Computed values

DFT-r2SCAN run on SrEuPd2As2 (Imm2, orthorhombic) finished: cell volume (24 atoms) = 550.3 Å³
DFT-HSE06 run on BaCa2Sn (Cmcm, orthorhombic) finished: cell volume V = 650.6 Å³, number of formula units Z = 4, volume per atom = 40.66 Å³
SCAN run on wurtzite CdTe (P63mc) finished: unit cell volume (4 atoms) = 138.0 Å³
DFT (LDA) run on NbIrSn (F-43m) finished: volume of the conventional unit cell = 231.8 Å³, number of formula units Z = 4, volume per atom = 19.31 Å³
r²SCAN+rVV10 run on C9H10N2O (P-1, triclinic) finished: unit cell volume (44 atoms) = 372.7 Å³, volume per atom = 8.470 Å³
DFT-r2SCAN run on Al2SiO5 (Cmcm, orthorhombic) finished: unit cell volume = 294.4 Å³, number of atoms in the cell = 32, volume per atom = 9.200 Å³
MACE-MPA-0 (machine-learned potential) run on TaNbPd2 (P4/mmm, tetragonal) finished: volume of the conventional unit cell = 65.24 Å³, number of atoms in the cell = 4
rVV10 run on CuAgRhI6 (R3, rhombohedral) finished: volume of the conventional unit cell (hexagonal axes, Z = 3) = 843.6 Å³